Computed values

| Compound | Space group | Method | Result |
|---|---|---|---|
| orthorhombic HfSe2 | Pnma | r²SCAN | unit-cell volume 251.5 Å³; number of formula units Z 4 |
| trigonal In6P3AsSb2 | P3m1 | LDA | unit-cell volume (12 atoms) 334.9 Å³ |
| rhombohedral Ga2As2STe5 | R3m | rVV10 | unit cell volume (hexagonal axes) 820.8 Å³; number of atoms in the cell 30 |
| hexagonal YNi4B | P6/mmm | PBEsol | conventional cell volume (12 atoms) 143.9 Å³ |
| cubic Ir2GaSi | Fm-3m | r²SCAN | unit-cell volume 216.8 Å³; number of formula units Z 4; volume per atom 13.55 Å³ |
| hexagonal CdGa2SnO6 | P-6m2 | SevenNet-l3i5 (machine-learned potential) | unit-cell volume (10 atoms) 132.0 Å³; volume per atom 13.20 Å³ |
| orthorhombic Pd8CuAu | Cmmm | PBEsol | volume of the unit cell (20 atoms) 290.2 Å³ |
| rhombohedral TlBiSTe | R3m | LDA | unit cell volume (hexagonal axes, Z = 3) 349.8 Å³ |
| tetragonal RbScRu2O6 | P4/mmm | PBE | unit-cell volume 119.4 Å³; number of formula units Z 1; volume per atom 11.94 Å³ |
| rhombohedral Ga3SbO7 | R-3c | r²SCAN | volume of the unit cell (hexagonal axes) 733.9 Å³; number of atoms in the cell 66 |
| rhombohedral KSbF6 | R-3 | N12 | unit-cell volume (hexagonal axes) 378.0 Å³; number of atoms in the cell 24 |
| tetragonal CaMg2Cu2 | I4/mmm | optB88-vdW | cell volume (10 atoms) 204.1 Å³ |
| cubic Eu6Pd6P17 | I-43m | PBE+U | unit cell volume (Z = 2) 1163 Å³ |
| C30H22 | P-1 | r2SCAN+rVV10 | volume of the conventional unit cell (Z = 1) 482.0 Å³; volume per atom 9.270 Å³ |
| tetragonal BaMoO4 | - | PBEsol | cell volume V 394.4 Å³; number of formula units Z 4 |
| monoclinic Sr2BeO3 | C2/m | r²SCAN | conventional cell volume 316.8 Å³; number of atoms in the cell 24; volume per atom 13.20 Å³ |
| In2Ga3PAs4 | I-4m2 | PET-OMat-S (machine-learned potential) | unit cell volume 509.6 Å³; number of atoms in the cell 20; volume per atom 25.48 Å³ |
| tetragonal CoNiBe2 | P4/mmm | r2SCAN+rVV10 | conventional cell volume (4 atoms) 33.96 Å³ |
| triclinic Li3MnCr2O6 | P-1 | r²SCAN | unit cell volume (12 atoms) 106.0 Å³ |
| cubic SrYIr4 | F-43m | HSE06 | unit cell volume (Z = 4) 436.7 Å³ |
| monoclinic LiMgGa2 | P2/m | MACE-MPA-0 (machine-learned potential) | unit-cell volume 210.2 Å³; number of formula units Z 3 |
| cubic GeO2 | Pa-3 | r²SCAN | volume of the unit cell 103.4 Å³; number of atoms in the cell 12; volume per atom 8.617 Å³ |
| Sc2O2ClBr | P4mm | SOGGA | unit cell volume 102.5 Å³; number of formula units Z 1 |
| orthorhombic Pb3CdS4 | Imm2 | PET-MAD-S 1.6 (machine-learned potential) | volume of the conventional unit cell (Z = 2) 413.7 Å³ |
| orthorhombic La2Ni8PtSi | Immm | PBEsol | unit cell volume (Z = 2) 340.3 Å³ |
| tetragonal Pb4SnSTe4 | I4/mmm | PBEsol | volume of the unit cell 634.1 Å³; number of formula units Z 2 |
| SbAs2I9 | P3 | r2SCAN+rVV10 | unit cell volume (24 atoms) 944.6 Å³; volume per atom 39.36 Å³ |
| tetragonal CaIr2Ge2 | I4/mmm | r²SCAN | volume of the conventional unit cell 179.4 Å³; number of formula units Z 2 |
| orthorhombic Sr4BiMoH4 | Cmmm | r²SCAN | volume of the conventional unit cell (Z = 2) 468.3 Å³ |
| rhombohedral GeSi7C8 | R3m | GFN1-xTB (tight binding) | unit-cell volume (hexagonal axes) 547.1 Å³; number of formula units Z 3 |
| tetragonal GaAlP2 | P-4m2 | GFN1-xTB (tight binding) | unit cell volume 175.7 Å³; number of atoms in the cell 8; volume per atom 21.96 Å³ |
| tetragonal Sc4ZrAg3 | P4/mmm | r²SCAN | unit-cell volume 167.2 Å³; number of formula units Z 1 |